## MgTiCoIr (No. 216)
DFT-r2SCAN results
energy above the convex hull: 27 meV/atom
E_coh: 5.08 eV atom⁻¹
electronic DOS g(EF): 0.32 per eV per atom
Sommerfeld parameter γ from the bare DOS at EF: 3.00 mJ/(mol K²)
ρ: 9.60 g/cm3
DFT+SOC formation energy: -0.509 eV atom⁻¹

## HgCd2SeS2 (No. 36)
r2SCAN+rVV10 results
CV at 50 K: 62.4 J/(mol K)
CV at 100 K: 100.8 J/(mol K)
CV at 200 K: 132.0 J/(mol K)
CV at 298 K: 141.0 J/(mol K)
CV at 600 K: 147.6 J/(mol K)
CV at 1000 K: 148.8 J/(mol K)

## Ti5Sn (No. 63), double counting: fixed, bands: pbesol, kelvin: 600
PBEsol+DMFT at 600 K with a fixed double counting results
share of the density of states projected onto magnetic ions at the poorer gap edge in dynamical mean-field theory (0 if there is no gap or a wide band sets it): 0.00 %
electronic heat capacity coefficient by DMFT: 22.38 mJ/(mol K²)

## CuAl2-type dimolybdenum boride (Mo2B)
DFT-r2SCAN results
energy above the convex hull: 24 meV/atom
E_coh: 6.14 eV atom⁻¹
electronic DOS g(EF): 0.66 per eV per atom
Sommerfeld parameter γ from the bare DOS at EF: 4.68 mJ/(mol K²)
ρ: 9.24 g/cm3
expt.: Sommerfeld coefficient = 8.52 mJ/(mol K²), density = 9.26 g/cm³ (tetragonal)

## Ru8Ag (No. 139)
PBEsol+DMFT results
γ: 68.247 mJ/(mol K²)

## Co3Ni2 (R-3m)
PBEsol+DMFT results
γ: 61.10 mJ/(mol K²)

## CsRb2PdF5 (No. 127)
DFT-r2SCAN results
CV at 50 K: 90.0 J/(mol K)
CV at 100 K: 145.8 J/(mol K)
CV at 200 K: 188.1 J/(mol K)
CV at 298 K: 204.3 J/(mol K)
CV at 600 K: 218.7 J/(mol K)
CV at 1000 K: 222.3 J/(mol K)

## Ca3Pd7Au2 (R-3m)
DFT-r2SCAN results
energy above the convex hull: 0.0 meV/atom
E_coh: 4.10 eV atom⁻¹
electronic DOS g(EF): 0.46 per eV per atom
Sommerfeld parameter γ from the bare DOS at EF: 13.0 mJ/(mol K²)
ρ: 9.26 g/cm3
DFT+SOC formation energy: -0.620 eV atom⁻¹

## Rb2ScPaSe4 (No. 10)
r2SCAN+rVV10 results
energy above the convex hull: 32 meV/atom
E_coh: 4.63 eV atom⁻¹
electronic DOS g(EF): 0.38 per eV per atom
Sommerfeld parameter γ from the bare DOS at EF: 7.12 mJ/(mol K²)
ρ: 5.47 g/cm3
DFT+SOC formation energy: -1.686 eV atom⁻¹

## ZnBeSe2 (Pmn21)
DFT-r2SCAN results
CV at 50 K: 23.2 J/(mol K)
CV at 100 K: 51.2 J/(mol K)
CV at 200 K: 77.6 J/(mol K)
CV at 298 K: 88.0 J/(mol K)
CV at 600 K: 96.4 J/(mol K)
CV at 1000 K: 98.4 J/(mol K)

## MgGa6Al5 (C2/m)
DFT-r2SCAN results
energy above the convex hull: 105 meV/atom
E_coh: 2.99 eV atom⁻¹
electronic DOS g(EF): 0.36 per eV per atom
Sommerfeld parameter γ from the bare DOS at EF: 10.1 mJ/(mol K²)
ρ: 4.72 g/cm3

## calcium nitride fluoride (Ca2NF) (No. 227)
DFT-r2SCAN results
CV at 50 K: 12.4 J/(mol K)
CV at 100 K: 42.4 J/(mol K)
CV at 200 K: 74.4 J/(mol K)
CV at 298 K: 86.4 J/(mol K)
CV at 600 K: 96.0 J/(mol K)
CV at 1000 K: 98.4 J/(mol K)

## MgYNiCu (No. 216), on the lattice of MgScNiCu
PBEsol+DMFT results
γ: 5.520 mJ/(mol K²)

## titanium phosphide (TiP) (No. 225)
PBEsol+DMFT results
γ: 3.656 mJ/(mol K²)

## SnSbF5 (No. 57)
r2SCAN+rVV10 results
vibrational entropy at 50 K: 30.1 J/(mol K)
vibrational entropy at 100 K: 79.8 J/(mol K)
vibrational entropy at 200 K: 161.7 J/(mol K)
vibrational entropy at 298 K: 221.2 J/(mol K)
vibrational entropy at 600 K: 336.0 J/(mol K)
vibrational entropy at 1000 K: 423.5 J/(mol K)

## ordered Sc0.8In0.2N (No. 71)
DFT-PBEsol results
average linear CTE at 300 K: 8.404 10⁻⁶/K
isobaric heat capacity Cp at T = 300 K: 39.44 J/(mol K)
entropy at 298.15 K: 35.02 J/(mol K)

## auric oxide (Au2O3) (No. 43)
DFT-r2SCAN results
vibrational entropy at 50 K: 11.0 J/(mol K)
vibrational entropy at 100 K: 33.0 J/(mol K)
vibrational entropy at 200 K: 73.5 J/(mol K)
vibrational entropy at 298 K: 107.5 J/(mol K)
vibrational entropy at 600 K: 182.0 J/(mol K)
vibrational entropy at 1000 K: 243.0 J/(mol K)
expt.: standard entropy = 125 J/(mol K) (298 K)

## La2CoIr5Rh4 (No. 71)
PBEsol+DMFT results
γ: 48.85 mJ/(mol K²)

## Cs2H6TeO6Cl2 (No. 14)
DFT-r2SCAN results
vibrational entropy at 50 K: 68 J/(mol K)
vibrational entropy at 100 K: 153 J/(mol K)
vibrational entropy at 200 K: 280 J/(mol K)
vibrational entropy at 298 K: 377 J/(mol K)
vibrational entropy at 600 K: 590 J/(mol K)
vibrational entropy at 1000 K: 768 J/(mol K)

## B2 RuAl (Pm-3m)
DFT-PBEsol results
average linear CTE at 300 K: 7.920 10⁻⁶/K
Gruneisen gamma at 300 K: 1.838
isobaric heat capacity Cp at T = 300 K: 45.88 J/(mol K)
entropy at 298.15 K: 50.58 J/(mol K)

## Sc2Ni12Si7 (No. 147)
DFT-r2SCAN results
energy above the convex hull: 12 meV/atom
E_coh: 5.25 eV atom⁻¹
electronic DOS g(EF): 0.29 per eV per atom
Sommerfeld parameter γ from the bare DOS at EF: 14.3 mJ/(mol K²)
ρ: 6.43 g/cm3

## MnP-type vanadium monosulfide (VS)
PBEsol+DMFT results
γ: 7.344 mJ/(mol K²)

## W2CuAl5 (No. 115), element: W
r2SCAN, harmonic, at constant volume results
lattice specific heat at 298 K in the harmonic approximation (r2SCAN): 173.6 J/(mol K)

## MnZn2InN (No. 123), on the lattice of MnCo2InN
PBEsol+DMFT results
γ: 33.235 mJ/(mol K²)

## TiPt2Zn2 (No. 12)
PBEsol+DMFT results
γ: 7.805 mJ/(mol K²)

## Sc3PdSn3 (No. 12)
DFT-r2SCAN results
energy above the convex hull: 48 meV/atom
E_coh: 4.44 eV atom⁻¹
electronic DOS g(EF): 0.46 per eV per atom
Sommerfeld parameter γ from the bare DOS at EF: 7.56 mJ/(mol K²)
ρ: 6.37 g/cm3
DFT+SOC formation energy: -0.726 eV atom⁻¹

## AuSbO3 (No. 12)
DFT-r2SCAN results
vibrational entropy at 50 K: 16.0 J/(mol K)
vibrational entropy at 100 K: 39.5 J/(mol K)
vibrational entropy at 200 K: 81.0 J/(mol K)
vibrational entropy at 298 K: 115.0 J/(mol K)
vibrational entropy at 600 K: 189.5 J/(mol K)
vibrational entropy at 1000 K: 250.5 J/(mol K)

## TaRh2Ir (No. 123)
DFT-r2SCAN results
energy above the convex hull: 0.0 meV/atom
E_coh: 7.18 eV atom⁻¹
electronic DOS g(EF): 0.39 per eV per atom
Sommerfeld parameter γ from the bare DOS at EF: 3.72 mJ/(mol K²)
ρ: 16.52 g/cm3
DFT+SOC formation energy: -0.691 eV atom⁻¹

## Sr3ScZn4 (No. 123)
DFT-r2SCAN results
energy above the convex hull: 100 meV/atom
E_coh: 2.10 eV atom⁻¹
electronic DOS g(EF): 0.63 per eV per atom
Sommerfeld parameter γ from the bare DOS at EF: 11.92 mJ/(mol K²)
ρ: 4.56 g/cm3

## Ti4Ni2Pt3 (C2/m)
DFT-r2SCAN results
energy above the convex hull: 91 meV/atom
E_coh: 5.74 eV atom⁻¹
electronic DOS g(EF): 0.79 per eV per atom
Sommerfeld parameter γ from the bare DOS at EF: 16.83 mJ/(mol K²)
ρ: 11.41 g/cm3
DFT+SOC formation energy: -0.732 eV atom⁻¹

## CrCoNi2S4 (No. 111)
PBEsol+DMFT results
γ: 68.056 mJ/(mol K²)

## Co5AlCu (No. 107)
PBEsol+DMFT results
γ: 73.22 mJ/(mol K²)